DFT results

CaBi2O6 in P-31m, No. 162, (0001)-plane biaxial strain: -1% | MACE-MPA-0 (machine-learned potential) | lowest optical phonon frequency at Γ (imaginary shown as negative): 66.41 1/cm
Ag10PtAu in Fmmm, No. 69, (100)-plane biaxial strain: +3% | r2SCAN | lowest optical phonon frequency at Γ (imaginary shown as negative): 36.80 1/cm
KHS (potassium sulfhydrate) in P21/m, No. 11 | HSE06 | lowest optical phonon frequency at Γ (imaginary shown as negative): 55.15 1/cm
HfPb2SiO8 in I-4m2, No. 119 | PET-OMat-S (machine-learned potential) | lowest optical phonon frequency at Γ (imaginary shown as negative): 22.94 1/cm
Li3SbS4 (lithium tetrathioantimonate) in P-43m, No. 215, (001)-plane biaxial strain: -0.5% | PBEsol | lowest optical phonon frequency at Γ (imaginary shown as negative): 113.1 1/cm
CdThF6 in Fm-3m, No. 225, lattice fixed to that of CaThF6 | r2SCAN+D3(BJ) | lowest optical phonon frequency at Γ (imaginary shown as negative): 39.95 1/cm | orientationally averaged electronic relative permittivity ε_r,∞: 1.965 | polarization-averaged long-wavelength refractive index: 1.402 | birefringence Δn (n_e − n_o): 0.000
ordered Hg0.2Zn0.8Te in I-4m2, No. 119, shear strain of +3.6% between the [100] and [001] directions | Stillinger-Weber (force field) | lowest optical phonon frequency at Γ (imaginary shown as negative): 37.43 1/cm
Mn6N in P-31m, No. 162, +1.6% biaxial strain parallel to (0001), zero out-of-plane strain | HSE06 | lowest optical phonon frequency at Γ (imaginary shown as negative): -60.31 1/cm
beta-PbO2 in P42/mnm, +1.5% uniaxial strain along [100] | MACE-MPA-0 (machine-learned potential) | lowest optical phonon frequency at Γ (imaginary shown as negative): 71.58 1/cm
FeCoIn in I4mm, No. 107 | PBEsol | lowest optical phonon frequency at Γ (imaginary shown as negative): 154.2 1/cm
Cd3Be2SSe4 in R3m, No. 160 | PBEsol | lowest optical phonon frequency at Γ (imaginary shown as negative): 24.04 1/cm
Co5Fe3 in Cmmm, No. 65 | PBEsol | lowest optical phonon frequency at Γ (imaginary shown as negative): 126.5 1/cm
Rb4BeAs2 in R-3m, No. 166, lattice fixed to that of Cs4BeAs2 | PBEsol | lowest optical phonon frequency at Γ (imaginary shown as negative): 31.83 1/cm
MoFe3 in I4/mmm, No. 139 | r2SCAN (remark: doubtful: it relaxed to a cell whose proportions differ from the given one's by over 8%) | lowest optical phonon frequency at Γ (imaginary shown as negative): 154.2 1/cm
ordered NaAl0.5Ga0.5S2 in I-42m, No. 121, lattice fixed to that of Na2AlGaSe4 | PBEsol | lowest optical phonon frequency at Γ (imaginary shown as negative): -39.00 1/cm | orientationally averaged electronic relative permittivity ε_r,∞: 4.788 | polarization-averaged long-wavelength refractive index: 2.188 | birefringence Δn (n_e − n_o): 0.234
HgZn2Te3 in C2 | PET-OMat-S (machine-learned potential) | lowest optical phonon frequency at Γ (imaginary shown as negative): 31.08 1/cm | average lattice thermal conductivity at room temperature: 0.742 W/m-K | mean phonon thermal conductivity κ_ph at room temperature, excluding phonon-isotope scattering: 0.745 W/m-K
Ba2Cu3AgO4 in C2/m, No. 12, at 1.5 GPa | PET-OMat-S (machine-learned potential) | lowest optical phonon frequency at Γ (imaginary shown as negative): 31.26 1/cm
TiSi5C6 in P3m1 | r2SCAN+D3(BJ) | lowest optical phonon frequency at Γ (imaginary shown as negative): 92.92 1/cm | orientationally averaged electronic relative permittivity ε_r,∞: 8.400 | polarization-averaged long-wavelength refractive index: 2.898
SrGa4O7 in C2/c, +0.8% uniaxial strain along [001] | HSE06 | lowest optical phonon frequency at Γ (imaginary shown as negative): 76.78 1/cm
Cu2AuSn in P4/mmm | PBEsol | lowest optical phonon frequency at Γ (imaginary shown as negative): 68.98 1/cm
Ba3SrNb2O9 in P-3m1, No. 164, (0001)-plane biaxial strain: +1.2% | r2SCAN | lowest optical phonon frequency at Γ (imaginary shown as negative): -90.06 1/cm | orientationally averaged electronic relative permittivity ε_r,∞: 4.243 | polarization-averaged long-wavelength refractive index: 2.060 | birefringence Δn (n_e − n_o): -0.080
ZrGeO4 (zirconium orthogermanate) in Cmmm, No. 65 | SevenNet-l3i5 (machine-learned potential) | lowest optical phonon frequency at Γ (imaginary shown as negative): 139.4 1/cm
GaAl2As3 in Cmc21 | GFN1-xTB (tight binding) | lowest optical phonon frequency at Γ (imaginary shown as negative): 42.80 1/cm
VNi2Ag in P4/mmm, No. 123 | PET-OMat-S (machine-learned potential) | lowest optical phonon frequency at Γ (imaginary shown as negative): 100.5 1/cm